DFT results

DFT-r2SCAN gives Ru7Sr2B8 (space group P4_2/m) an E_hull of 0.0 meV atom⁻¹, a cohesive energy E_c of 6.15 eV/atom, a N(E_F) of 0.28 per eV per atom, an unrenormalised electronic heat capacity coefficient of 11.4 mJ/(mol K²) and a calculated density of 7.64 g cm⁻³.
DFT-r2SCAN predicts that Sr2Pt3CuGa4 (space group P-4m2) has an E_hull of 3 meV atom⁻¹, a cohesive energy E_c of 4.39 eV/atom, a N(E_F) of 0.44 per eV per atom, an unrenormalised electronic heat capacity coefficient of 10.5 mJ/(mol K²), a calculated density of 9.34 g cm⁻³ and a formation energy with SOC of -0.780 eV/atom.